[r2SCAN+rVV10] Cu₅₇S₈ (#99): unit cell volume (Z = 1) = 825.5 Å³
[r2SCAN meta-GGA] Zr5O3 (C2/c): unit cell volume = 490.9 Å³, number of formula units Z = 4
[PET-OMAD-S (machine-learned potential)] Na₂Ga₂S₃Se (#5): unit cell volume = 374.3 Å³, number of formula units Z = 2
[DFT (PBE)] K₄PbI₆ (#55): unit cell volume (Z = 2) = 969.7 Å³
[r2SCAN meta-GGA] BaLa (Cmmm): unit cell volume (Z = 2) = 191.1 Å³
[r2SCAN meta-GGA] Pd8PtAu3 (P-1): unit cell volume (Z = 1) = 187.1 Å³
[r2SCAN+rVV10] Sr₂In₂SnS₇ (#11): unit cell volume (24 atoms) = 555.8 Å³, volume per atom = 23.16 Å³
[r2SCAN meta-GGA] Pb₂Ce₂N₂Se₃ (#166): unit cell volume (hexagonal axes, 27 atoms) = 622.4 Å³